Calculated properties

HSE06 (on a learned potential's structures, which DFT didn't relax again where its forces were small, with any size correction from that potential's own relaxations, and in HSE06's lattice) predicts that orthorhombic perovskite NaTaO3 in Pnma (ion: H, by: interstitial, directions: 3) has an energy barrier for interstitial hydrogen migration in three dimensions with the HSE06 hybrid functional of 0.70 eV.